First-principles data

* LiGa2IBr6 (space group P1): r²SCAN+rVV10 conventional cell volume (Z = 1) 334.2 Å³